[DFT-LDA] CsCl-type LaHg (space group Pm-3m): unit cell volume (Z = 1) = 54.92 Å³
[HSE06 hybrid DFT] Li₂Rb₂SeTe (space group P4mm): cell volume (6 atoms) = 177.1 Å³
[r2SCAN meta-GGA] FeIO₂ (space group C2/m): unit cell volume = 114.8 Å³, number of atoms in the cell = 8
[r2SCAN+rVV10] tetragonal I₆Rb₂Te (space group P4/mnc): volume of the unit cell (Z = 2) = 766.6 Å³, volume per atom = 42.59 Å³
[r2SCAN meta-GGA] SrPdPtGa2 (space group P4/nmm): unit cell volume (10 atoms) = 198.2 Å³, volume per atom = 19.82 Å³
[r2SCAN meta-GGA] ZrTi2Si (space group I4/mmm): unit cell volume (Z = 4) = 286.9 Å³
[r2SCAN+D3(BJ)-ATM] Ca2ScTaO6 (space group Fm-3m): unit cell volume (Z = 4) = 509.8 Å³
[r2SCAN meta-GGA] La₃Pd₂Pt (space group Cmmm): unit cell volume (Z = 4) = 590.9 Å³
[r2SCAN meta-GGA] As₂CuRhSr (space group I4̄m2): volume of the unit cell = 194.9 Å³, number of atoms in the cell = 10
[r2SCAN meta-GGA] NPt₂Ti₂ (space group P3̄m1): volume of the unit cell (5 atoms) = 65.80 Å³
[HSE06 hybrid DFT] HfTiN2O (space group I4mm): volume of the conventional unit cell (Z = 2) = 156.1 Å³
[LAK] HgMgO₂ (space group R3̄m): unit-cell volume (hexagonal axes) = 165.5 Å³, number of atoms in the cell = 12
[DFT (PBE)] A15 CoV₃: cell volume V (Z = 2) = 100.2 Å³, volume per atom = 12.52 Å³
[r2SCANh] B₂HfMgO₆ (space group R3̄): conventional cell volume (hexagonal axes) = 292.2 Å³, number of formula units Z = 3
[r2SCAN+rVV10] AgS₂Sc (space group P3m1): cell volume (4 atoms) = 82.40 Å³
[OFR2] wurtz-stannite Cu₂MgS₄Si: unit cell volume (Z = 2) = 293.9 Å³
[r2SCAN+D4] MgNaSb (space group P4/nmm): unit cell volume = 162.3 Å³, number of atoms in the cell = 6
[r2SCAN meta-GGA] AlAs₄BGa₄Sb₂ (space group Cm): unit cell volume = 550.5 Å³, number of formula units Z = 2
[r2SCAN meta-GGA] Mg₃Ni₄Sr₂Zn₃ (space group Cmmm): unit cell volume = 435.5 Å³, number of atoms in the cell = 24
[DFT (PBE)] CeCuO₄Sr (space group I4mm): unit-cell volume (14 atoms) = 186.7 Å³
[DFT (PBEsol)] MoNTa (space group P4/nmm): unit cell volume (6 atoms) = 72.99 Å³
[DFT (PBEsol)] CdHg₂In₃O₃Sb₃ (space group Cm): volume of the conventional unit cell = 719.5 Å³, number of atoms in the cell = 24
[rev-vdW-DF2] O₂PbSn (space group P4mm): unit cell volume = 75.89 Å³, number of atoms in the cell = 4, volume per atom = 18.97 Å³
[r2SCAN meta-GGA] FeNi2Ga3 (space group P4/mmm): volume of the unit cell (6 atoms) = 73.74 Å³
[mBEEF] WCuAl (space group P3112): unit cell volume = 125.3 Å³, number of atoms in the cell = 9
[PET-OMAD-S (machine-learned potential)] SrCaAgAs (space group F-43m): unit cell volume = 400.3 Å³, number of formula units Z = 4
[rigid-ion Morse (force field)] Ca3ZrTi2O9 (space group P-3m1): unit-cell volume (Z = 1) = 183.8 Å³, volume per atom = 12.26 Å³
[HSE06 hybrid DFT] InFeF6 (space group P-1): unit cell volume (8 atoms) = 119.7 Å³
[r2SCAN meta-GGA] B2 NiAl (space group Pm-3m): unit cell volume = 23.43 Å³, number of atoms in the cell = 2
[r2SCAN meta-GGA] LaZn (space group Cmcm): unit-cell volume (Z = 4) = 215.4 Å³
[DFT (PBEsol)] NScSnZr (space group P3̄m1): conventional cell volume (Z = 2) = 133.5 Å³
[PBE0] CaHgO₂ (space group R3̄m): volume of the unit cell (hexagonal axes, 12 atoms) = 209.3 Å³, volume per atom = 17.44 Å³